Within HSE06, the (101) surface of VMo4Ir5 (P4/mmm) (10.8 Å film) is found to have a vacuum work function of 4.34 eV.

Within r²SCAN+rVV10, I4_1/amd Mo2N (101) with a Pbca HfO2 (011) overlayer, which rearranged (remark: this method missed its lab check) is found to have an ion-clamped dielectric constant of the film perpendicular to its plane of 4.80.